First-principles data

- Co2PtCu4 [P1, no. 1]: PBEsol+DMFT linear specific heat coefficient γ 113.68 mJ/(mol K²)
- PdF3 [P321, no. 150]: PBEsol+DMFT linear specific heat coefficient γ 14.112 mJ/(mol K²)